CaAg2ZnF8 (C2/m) was studied in PBEsol, where its unit-cell volume equals 342.8 Å³ and its number of atoms in the cell equals 24.